Calculated properties

| formula | symmetry | functional | remark | result |
|---|---|---|---|---|
| MoTiS3Te | P3m1 | rVV10 | - | magnetic moment 0.13 μB/formula unit |
| MgGe8Te2 | P-3m1 | r²SCAN+rVV10 | - | net magnetic moment 0.00 μB per formula unit |
| Mn4Ni3Co | Im-3m | DFT-HSE06 | - | total spin moment per formula unit 19.10 μB |
| IrRh3Mn3Sb | R3m | r²SCAN+rVV10 | - | net magnetic moment 14.0 μB/formula unit |
| Sn4Ca4Te7Se | I4mm | r²SCAN+rVV10 | - | net magnetic moment 0.00 μB per formula unit |
| HoIr | Pm-3m | revPBE | 4f moments left out | magnetic moment 0.00 μB per formula unit |
| Zn4RbP3 | P4/mmm | DFT-HSE06 | - | total magnetic moment per formula unit 0.00 μB |
| WMoV2O10 | P-4 | DFT-PBEsol | another spin order may be lower | magnetic moment 1.29 μB per formula unit |
| In16Co6RhZr6 | Fm-3m | DFT-PBE | - | M_tot per f.u. 0.00 Bohr magnetons |
| Cs3Al2H5 | Cmmm | DFT-HSE06 | - | magnetic moment per formula unit 0.00 μB |
| RbAgCuCl5 | C2/c | r²SCAN+U+rVV10 | - | net moment 0.00 μB/formula unit |
| Pt4NiLa2Sb3 | P-4m2 | DFT-r2SCAN | - | M_tot per f.u. 0.77 Bohr magnetons |
| Heusler Ni2HfAl | Fm-3m | DFT-PBEsol | - | total spin moment 0.00 μB per formula unit |
| RhCoFe4 | F-43m | DFT-PBEsol | another spin order may be lower | magnetic moment 9.32 μB/formula unit |
| K4LiMn3H12 | Im-3m | DFT-r2SCAN | - | magnetic moment 0.00 μB/formula unit |
| Au4Ca2K | I4/mmm | DFT-PBEsol | - | total spin moment 0.00 μB/formula unit |